crystal  space group  functional  mean Bader effective charge QB of Y [e]  mean Bader effective charge QB of B [e]  mean Bader effective charge QB of Br [e]
Y4BBr6  Pbam, no. 55  r2SCAN+rVV10  1.79  -2.58  -0.76